Calculated properties

Compound; Symmetry; Functional; Result
C6H3Li2N3O7; P21; r2SCAN+rVV10; "cell volume V 426.3 Å³; number of formula units Z 2"
kesterite Ag2ZnSiS4; -; r²SCAN; cell volume V (16 atoms) 332.3 Å³
tantalum niobium vanadium oxide Ta2NbVO10; #6; PBE; "cell volume V 231.9 Å³; number of formula units Z 1"
chromium selenide CrSe; #194; PET-OMat-S (machine-learned potential); "cell volume V (Z = 2) 78.26 Å³; volume per atom 19.56 Å³"
intermetallic RhCd2; #123; PBEsol; "cell volume V 60.82 Å³; number of atoms in the cell 3; volume per atom 20.27 Å³"
Cs2Pb2ClBr5; #42; LDA; cell volume V (40 atoms) 1439 Å³
sodium lithium oxide NaLiO; #129; r²SCAN; "cell volume V 59.46 Å³; number of formula units Z 2; volume per atom 9.910 Å³"
rock salt TiC; -; PET-OMat-S (machine-learned potential); "cell volume V 81.60 Å³; number of formula units Z 4"
calcium cadmium fluoride CaCd3F8; #221; r²SCAN; "cell volume V 157.7 Å³; number of atoms in the cell 12; volume per atom 13.14 Å³"
MgZn4Te5; I-4; r²SCAN; "cell volume V 591.5 Å³; number of atoms in the cell 20; volume per atom 29.58 Å³"
Ca2AgCuS2F2; #115; AM05; "cell volume V (8 atoms) 125.8 Å³; volume per atom 15.73 Å³"
lithium barium titanium oxide Li2BaTiO4; #121; SevenNet-l3i5 (machine-learned potential); cell volume V (16 atoms) 219.8 Å³